{"formula": "ordered TiTe₁.₅Se₀.₅", "sg": "Pm", "xc": "r²SCAN+rVV10", "Drude plasma energy ħΩ_p [eV]": 1.94, "√⟨v_F²⟩ [×10⁵ m/s]": 3.32, "λ × ρ0 [×10⁻¹⁶ Ω m²]": 47.2, "ħω_p,min [eV]": 0.80, "maximum plasma frequency [eV]": 2.34, "resistivity–mean free path product along the best axis [×10⁻¹⁶ Ω m²]": 32.2}
{"formula": "TiAuZn4", "sg": "P6/mmm", "xc": "r²SCAN", "Drude plasma energy ħΩ_p [eV]": 3.71, "√⟨v_F²⟩ [×10⁵ m/s]": 4.37, "λ × ρ0 [×10⁻¹⁶ Ω m²]": 17.1, "ħω_p,min [eV]": 3.33, "maximum plasma frequency [eV]": 4.36, "resistivity–mean free path product along the best axis [×10⁻¹⁶ Ω m²]": 13.1}
{"formula": "LaMgAg4In2", "sg": "R-3m", "xc": "r²SCAN", "Drude plasma energy ħΩ_p [eV]": 5.04, "√⟨v_F²⟩ [×10⁵ m/s]": 6.66, "λ × ρ0 [×10⁻¹⁶ Ω m²]": 14.0, "ħω_p,min [eV]": 4.42, "maximum plasma frequency [eV]": 5.33, "resistivity–mean free path product along the best axis [×10⁻¹⁶ Ω m²]": 13.2}
{"formula": "Y₃AgAl₃Si₂", "sg": "P-62m", "xc": "r²SCAN", "Drude plasma energy ħΩ_p [eV]": 3.36, "√⟨v_F²⟩ [×10⁵ m/s]": 4.63, "λ × ρ0 [×10⁻¹⁶ Ω m²]": 21.2, "ħω_p,min [eV]": 2.54, "maximum plasma frequency [eV]": 3.70, "resistivity–mean free path product along the best axis [×10⁻¹⁶ Ω m²]": 17.9}